{"formula": "Au1 H3 Rb4", "sg": "Pmmm, no. 47", "xc": "r²SCAN+rVV10", "formation energy from the elements [eV per atom]": -0.21}
{"formula": "K2PtP2", "sg": "Cmcm", "xc": "r²SCAN+SOC", "calculated lowest direct band-gap energy E_dir [eV]": 0.856}
{"formula": "Bi1 Lu1 O4(110) slab", "sg": "C2/c, no. 15", "case": "top layer O, then Bi", "xc": "r2SCAN", "work function [eV]": 5.25}
{"formula": "Ir3 Rh3 Zr2", "sg": "Pmmm, no. 47", "xc": "r2SCAN", "Zr 4d contribution to N(EF) in states per eV per Zr atom": 0.43, "Rh 4d contribution to N(EF) in states per eV per Rh atom": 0.56, "Ir 5d contribution to N(EF) in states per eV per Ir atom": 0.65}